First-principles data

Formula  Space group  Method  Remark  Result
melilite-type Be2LiNa2F7  -  r2SCAN  has imaginary modes  wavenumber of the most imaginary phonon mode -33 1/cm; upper limit of the phonon spectrum 1027 1/cm; maximum longitudinal phonon frequency at the Gamma point 1026 1/cm
Ag5OF5  C2/m  r2SCAN  has imaginary modes  wavenumber of the most imaginary phonon mode -83 1/cm